Simulation summary

We ran r²SCAN on MnCuGa (P-62m) and found that its resistivity–mean free path product along the worst axis is 27.9 ×10⁻¹⁶ Ω m².

We ran r2SCAN+rVV10 shifted to the HSE06 gap on Gd(SH)2Br (P21/m) and found that its photon energy hν at the 1 per micron onset of direct absorption is 3.54 eV, its calculated absorption onset energy minus bandgap is 0.48 eV, its photon energy hν at the 10 per micron onset of direct absorption is 3.98 eV, its optical absorption coefficient for vertical transitions at a wavelength of 589 nm is 0.00 per μm and its η_max of an ideal 0.5 μm thick solar cell (direct transitions only) is 1.1 %.

When interstitial Y in monoclinic Y4Al2O9 is calculated with r2SCAN with HSE06 band edges, the E_ZPL (hole capture, initial charge +2) is 4.92 eV, the Franck–Condon shift for hole capture at charge +2 is 1.30 eV, the average phonon energy for hole capture in charge state +2 is 60 meV, the lower-bound Huang-Rhys factor for capture of a hole by the defect with charge +2 is 21.6, the classical barrier for nonradiative hole capture in charge state +2 is 2.53 eV and the emission peak energy for radiative hole capture in charge state +2 is 3.63 eV.

We ran r²SCAN on Hf4ZnP (I422) and found that its cell volume per atom is 18.5 Å³ per atom.

When MgSn2Sb2 (Cmc21) is calculated with MACE-MPA-0 (machine-learned potential), the lowest zone-center optical phonon frequency (negative if imaginary) is 28.43 1/cm.

We ran r²SCAN on Bi4Si3O12 (I-43d) (remark: signs depend on the cell's orientation) and found that its second-order nonlinear coefficient d14 is 1.31 pm/V.

We ran r2SCAN+D4 on SiH3F (P21/c) (+0.75% shear strain between [001] and [010]) (remark: doubtful: the differences between the cells may be largely numerical noise or rounding) and found that its calculated band gap is 6.62 eV.

When Mg2(PO4)Cl (Pna21) is calculated with r²SCAN, the E_form is -2.72 eV atom⁻¹.